According to r²SCAN+rVV10, SrAs<sub>4</sub> (strontium arsenide) [P4<sub>1</sub>2<sub>1</sub>2, No. 92] has a conduction-band density-of-states effective mass of 1.9 m_0, a N<sub>c</sub> at room temperature of 6.5e+19 cm^-3, an energy of the next conduction band above the lowest one of 0.20 eV, a hole effective mass of 1.9 m_0, a DOS effective mass m*<sub>DOS</sub> (holes) of 3.9 m_0 and a N<sub>v</sub> at room temperature of 2e+20 cm^-3.
According to DFT-r2SCAN, Ta<sub>3</sub>SBr<sub>7</sub> [Cm, No. 8] (+1.5% axial strain in the [010] direction) has a calculated band-gap energy of 0.86 eV.